BaGaAl [P4/nmm]
functional: MACE-MPA-0 (machine-learned potential)
volume of the unit cell: 171.6 Å³
number of atoms in the cell: 6
volume per atom: 28.60 Å³

Rb3TaS2Se2 [Fmm2]
functional: PBEsol
unit cell volume: 1072 Å³
number of formula units Z: 4

Ba6TiO8 [Fm-3m]
functional: HSE06
unit cell volume (60 atoms): 1198 Å³

Fe5Ga [C2/m]
functional: r²SCAN
cell volume V (Z = 2): 143.5 Å³

A15 Cr3Ru
functional: OFR2
unit cell volume: 95.16 Å³
number of formula units Z: 2
volume per atom: 11.90 Å³

Y2ScIrCl3 [P21/m]
functional: PBEsol
unit-cell volume: 343.0 Å³
number of formula units Z: 2

BaLaPSe [R3m]
functional: LAK
conventional cell volume (hexagonal axes): 397.0 Å³
number of atoms in the cell: 12

Sc2In3GaN6 [C2/m]
functional: r²SCAN
unit cell volume: 281.4 Å³
number of atoms in the cell: 24

Zn7GeF16 [C2]
functional: r²SCAN
volume of the conventional unit cell: 565.0 Å³
number of atoms in the cell: 48

LuGaTe3 [Cmc21]
functional: r2SCAN+D3(BJ)
conventional cell volume (20 atoms): 658.2 Å³

HfSiO4 [P321]
functional: r²SCAN
volume of the conventional unit cell (Z = 2): 240.0 Å³

HgZnSTe [P3m1]
functional: PBEsol
cell volume V: 213.2 Å³
number of atoms in the cell: 8

ordered Sn0.5Si0.5O2 [Cmmm]
functional: PBEsol+D3(BJ)
conventional cell volume: 118.2 Å³
number of atoms in the cell: 12
volume per atom: 9.848 Å³

HgCd6SeTe6 [R3m]
functional: LDA
cell volume V (hexagonal axes): 1375 Å³
number of formula units Z: 3
volume per atom: 32.74 Å³

Na2ZnSi2O6 [Fdd2]
functional: PET-OMat-S+D3(BJ) (machine-learned potential)
unit cell volume (88 atoms): 1133 Å³

poitevinite (CuSO4·H2O)
functional: r2SCAN+U
unit cell volume: 176.0 Å³
number of formula units Z: 2

K3H2F [I4/mmm]
functional: PET-MAD-S 1.6 (machine-learned potential)
unit cell volume (12 atoms): 249.1 Å³

Na2ZnTiO4 [P1]
functional: r²SCAN
cell volume V (Z = 4): 442.2 Å³

In6NP2As3 [P3m1]
functional: GFN1-xTB (tight binding)
volume of the conventional unit cell: 305.9 Å³
number of atoms in the cell: 12

YZr2Co2NiSb3 [Imm2]
functional: r²SCAN
volume of the conventional unit cell: 349.2 Å³
number of formula units Z: 2

Pb2SnTiO6 [P21/c]
functional: SevenNet-0+D3(BJ) (machine-learned potential)
unit cell volume: 259.2 Å³
number of atoms in the cell: 20

V3Si2O8 [P21/c]
functional: HSE06
unit cell volume (Z = 2): 283.7 Å³

Ca2TiMoO6 [P4/mmm]
functional: PBE
unit cell volume: 120.4 Å³
number of formula units Z: 1
volume per atom: 12.04 Å³

FeAl2 [Pmmm]
functional: PBE
conventional cell volume (3 atoms): 46.09 Å³
volume per atom: 15.36 Å³